First-principles data

compound & symmetry & method & remark & enthalpy of formation [eV atom⁻¹] \\
\hline
Sc$_3$Sb$_2$Te & P6$_3$/mmc, No. 194 & TM & doubtful: it includes the strain energy of another functional's geometry & -1.10 \\
Tl2CuHgBr6 & C2/m & r2SCAN+rVV10 & - & -0.66 \\
UFeAl2 & Cmcm & r2SCAN & - & -0.28 \\
Hf2InAl & I-4m2 & rev-vdW-DF2 & - & -0.24 \\
La$_2$Pd$_6$As & R-3m, No. 166 & r2SCAN & - & -0.85 \\
LaVF$_7$ & P2$_1$/c, No. 14 & r2SCAN+U+rVV10 & - & -3.66 \\
NbPtGa$_2$ & P4/mmm, No. 123 & r2SCAN & - & -0.50 \\
Cs$_2$MgHf$_2$Te$_6$ & C2/m, No. 12 & r2SCAN+rVV10 & - & -1.11 \\
CaSc4Ga5 & P4/mmm & r2SCAN & - & -0.60 \\
Zr5Bi3S & P63/mcm & r2SCAN & - & -0.77 \\
Lu$_3$Rh$_2$In$_3$ & P-62m, No. 189 & r2SCAN & - & -0.75 \\
Pb$_8$S$_3$SeTe$_4$ & R-3m, No. 166 & MS0 & doubtful: it includes the strain energy of another functional's geometry & -0.41 \\
ScHfGe4 & Amm2 & HSE06 & doubtful: it includes the strain energy of another functional's geometry & -0.57 \\
Co$_2$PtNiAl$_2$ & P4mm, No. 99 & BEEF-vdW & - & -0.41 \\
Sc$_2$NiAlO$_6$ & R3, No. 146 & PBEsol & - & -2.73 \\
Y$_2$Pd$_2$Al & P4/mbm, No. 127 & r2SCAN & - & -0.86 \\